First-principles data

| formula | symmetry | functional | result |
|---|---|---|---|
| monoclinic InGa3O6 | #8 | GFN1-xTB (tight binding) | unit cell volume 237.1 Å³; number of formula units Z 2; volume per atom 11.85 Å³ |
| monoclinic Mn2Co3Pt4Ni3 | #10 | MACE-MPA-0 (machine-learned potential) | unit cell volume (12 atoms) 157.5 Å³; volume per atom 13.12 Å³ |
| BiTaS4 | Pnna | DFT-PBEsol | unit cell volume 546.8 Å³; number of formula units Z 4 |
| AuCu3-type YIn3 | #221 | DFT-r2SCAN | unit cell volume (Z = 1) 98.47 Å³ |
| orthorhombic BaTiO3 | #20 | DFT-r2SCAN | cell volume V 547.6 Å³; number of atoms in the cell 40; volume per atom 13.69 Å³ |
| In6PAs5 | Cm | GFN1-xTB (tight binding) | unit cell volume (Z = 2) 667.8 Å³; volume per atom 27.83 Å³ |
| Pb3V2O7 | I4/mmm | DFT-PBE | unit-cell volume (24 atoms) 315.9 Å³ |
| orthorhombic In3PAsSb | #44 | r2SCAN+D3(BJ)-ATM+SOC | volume of the conventional unit cell (Z = 2) 351.2 Å³ |
| monoclinic ZnInGeN3 | #4 | DFT-r2SCAN | conventional cell volume (24 atoms) 304.3 Å³ |
| orthorhombic SnPb3C2Ge2 | #25 | r2SCAN+SOC | unit-cell volume (8 atoms) 192.7 Å³ |
| rhombohedral MnBi2Te4 | #166 | PET-OMat-S+D3(BJ) (machine-learned potential) | cell volume (hexagonal axes) 643.8 Å³; number of atoms in the cell 21 |
| tetragonal HfSiO4 | #141 | DFT-PBEsol | volume of the unit cell 256.6 Å³; number of atoms in the cell 24 |
| orthorhombic Ga4AlAs2Sb3 | #44 | DFT-PBEsol | volume of the conventional unit cell (20 atoms) 524.3 Å³ |
| FrLaS2 | R3m | r2SCAN+rVV10 | volume of the unit cell (hexagonal axes) 397.6 Å³; number of atoms in the cell 12 |
| tetragonal KZn2GaSe4 | #82 | DFT-HSE06 | unit cell volume 432.9 Å³; number of formula units Z 2; volume per atom 27.05 Å³ |
| Fe4Rh5 | P4/mmm | DFT-r2SCAN | unit cell volume 243.7 Å³; number of formula units Z 2 |
| tetragonal TaPt14Cu | #123 | DFT-r2SCAN | unit cell volume 242.9 Å³; number of formula units Z 1 |
| orthorhombic CeW2B6 | #71 | DFT-PBE | cell volume (18 atoms) 189.5 Å³ |
| ZnGeSi2N4 | I-4 | DFT-PBE | cell volume V (Z = 2) 184.4 Å³ |
| monoclinic TiTaB2 | #11 | DFT-r2SCAN | conventional cell volume 87.36 Å³; number of formula units Z 2 |
| cubic AgW3 | #225 | vdW-DF-cx | cell volume V (Z = 4) 258.3 Å³ |
| trigonal InSn4Sb7 | #156 | r2SCAN+rVV10 | unit cell volume 414.1 Å³; number of formula units Z 1 |
| tetragonal Ag4Au2TaNbS8 | #115 | PET-MAD-S 1.6 (machine-learned potential) | conventional cell volume 437.7 Å³; number of atoms in the cell 16 |
| Ge5SSeTe3 | Cm | PET-OMAD-S (machine-learned potential) | unit cell volume 482.7 Å³; number of atoms in the cell 20 |
| α-MoB2 | P6/mmm | DFT-PBEsol | cell volume V (3 atoms) 25.93 Å³; volume per atom 8.643 Å³ |
| orthorhombic LaMg3Ag | #62 | DFT-r2SCAN | unit cell volume (Z = 4) 506.0 Å³ |
| orthorhombic Cs12Ir3MoF28 | #71 | DFT-r2SCAN | cell volume 1817 Å³; number of formula units Z 2 |
| Gd2MoO6 | C2/c | r2SCAN+U | unit cell volume 951.8 Å³; number of atoms in the cell 72 |
| trigonal Ga4SeS3 | #156 | PET-OMAD-S+D3(BJ) (machine-learned potential) | conventional cell volume 167.2 Å³; number of formula units Z 1 |
| cubic Pd2AuSn | #225 | DFT-PBEsol | unit cell volume 263.4 Å³; number of formula units Z 4; volume per atom 16.46 Å³ |
| Ni3V2O8 | R-3m | r2SCAN+U | unit cell volume (hexagonal axes) 415.7 Å³; number of atoms in the cell 39 |
| tetragonal BeZnGe2As4 | #121 | PET-MAD-S 1.6 (machine-learned potential) | volume of the unit cell (Z = 2) 339.6 Å³ |